DFT results

Q: What does r²SCAN+rVV10 give for Bi3Sc4Se in Cmmm, #65?
A: The single-crystal elastic constant C11 is 123 GPa, the single-crystal elastic constant C12 is 24.1 GPa, the single-crystal elastic constant C13 is 63.0 GPa, the single-crystal elastic constant C22 is 162 GPa, the single-crystal elastic constant C23 is 25.1 GPa and the single-crystal elastic constant C33 is 120 GPa.

Q: What does r2SCAN give for the NbSi2Zr2 (310) surface in P4/mbm, #127?
A: The specific surface energy is 2.4 J m⁻².